First-principles data

Formula	Space group	System	Functional	Softest optical mode frequency at q = 0 (negative if unstable) [cm-1]
monoclinic In4Se3S2	C2/m	-	PET-OMat-S (machine-learned potential)	50.55
RuB	P-6m2	+1% biaxial strain in the (10-10) plane	PET-OMAD-S (machine-learned potential)	517.7